Calculations on O4 Sn1 V1 [I41md, no. 109] with PBEsol yield a volume of the unit cell (Z = 4) of 262.4 Å³ and a volume per atom of 10.93 Å³.